Calculated properties

TiCr6P4 [#187] by r²SCAN => mean Ti Bader volume 10.2 Å³, mean Cr Bader volume 10.4 Å³, mean P Bader volume 16.7 Å³
VMnRuGa [F-43m] by r²SCAN => mean V Bader volume 10.1 Å³, mean Mn Bader volume 12.0 Å³, mean Ru Bader volume 18.2 Å³, mean Ga Bader volume 12.9 Å³
V6O5F19 [#1] by r2SCAN+U+rVV10 => mean V Bader volume 6.4 Å³, mean O Bader volume 13.8 Å³, mean F Bader volume 13.8 Å³
Ca3IrIn [#69] by r²SCAN => mean Ca Bader volume 15.7 Å³, mean Ir Bader volume 39.3 Å³, mean In Bader volume 46.8 Å³
La3InGa3 [#12] by r²SCAN => mean La Bader volume 26.6 Å³, mean In Bader volume 27.1 Å³, mean Ga Bader volume 27.4 Å³
MgNi4Al3 [R-3m] by r²SCAN => mean Mg Bader volume 4.8 Å³, mean Ni Bader volume 18.1 Å³, mean Al Bader volume 6.6 Å³
Th2CH2 [#164] by r²SCAN => mean Th Bader volume 22.8 Å³, mean C Bader volume 17.3 Å³, mean H Bader volume 8.3 Å³
PrRhIn [#189] by r²SCAN => mean Pr Bader volume 20.8 Å³, mean Rh Bader volume 24.9 Å³, mean In Bader volume 22.5 Å³